{"formula": "tetragonal ScRh4Si2", "sg": "P42/mnm, No. 136", "xc": "DFT-PBEsol", "total spin moment per formula unit [μB]": 0.00}
{"formula": "trigonal Na13Sc2As3", "sg": "P-3m1, No. 164", "xc": "DFT-r2SCAN", "magnetic moment [μB per formula unit]": 0.00}
{"formula": "tetragonal Sc5GeTe4", "sg": "I4/m, No. 87", "xc": "DFT-r2SCAN", "net magnetic moment [μB per formula unit]": 0.00}
{"formula": "cubic MnCu2Ga", "sg": "F-43m, No. 216", "xc": "DFT-r2SCAN", "remark": "another spin order may be lower", "magnetic moment [μB per formula unit]": 3.71}
{"formula": "antifluorite dilithium oxide", "xc": "DFT-PBE", "total magnetic moment [μB/formula unit]": 0.00}
{"formula": "tetragonal La2MnPd3Ge4", "sg": "P-4m2, No. 115", "xc": "DFT-r2SCAN", "magnetic moment per formula unit [μB]": 0.00}
{"formula": "Y3Ni3Cu", "sg": "Cmcm", "xc": "DFT-r2SCAN", "total magnetic moment per formula unit [μB]": 0.00}
{"formula": "monoclinic Rb2CrSe3", "sg": "C2/c, No. 15", "xc": "DFT-r2SCAN", "remark": "the magnetic order is undecided", "net moment [μB/formula unit]": 2.00}
{"formula": "rhombohedral TiVNiBe3", "sg": "R3m, No. 160", "xc": "DFT-PBE", "magnetic moment [μB/formula unit]": 2.43}
{"formula": "orthorhombic FeMn2Si2", "sg": "Immm, No. 71", "xc": "DFT-HSE06", "remark": "doubtful: it relaxed to a cell whose proportions differ from the given one's by over 8%; another spin order may be lower", "net magnetic moment [μB per formula unit]": 9.61}
{"formula": "trigonal Ta8Nb2Hg4C5", "sg": "P-3m1, No. 164", "xc": "DFT-r2SCAN", "total spin moment [μB/formula unit]": 0.00}
{"formula": "rhombohedral Sr2Pd3In", "sg": "R-3m, No. 166", "xc": "DFT-r2SCAN", "total spin moment per formula unit [μB]": 0.00}
{"formula": "rhombohedral LiCr2TaO6", "sg": "R3, No. 146", "xc": "r2SCAN+U", "total magnetic moment per formula unit [μB]": 0.00}
{"formula": "orthorhombic Cr3Co", "sg": "Cmcm, No. 63", "xc": "DFT-PBEsol", "remark": "doubtful; another spin order may be lower", "net moment m per formula unit [μ_B]": 2.73}
{"formula": "orthorhombic BaSrTiO4", "sg": "Pnma, No. 62", "xc": "DFT-r2SCAN", "total magnetic moment [μB per formula unit]": 0.00}
{"formula": "cubic perovskite SrWO3", "xc": "DFT-r2SCAN", "total spin moment per formula unit [μB]": 0.00}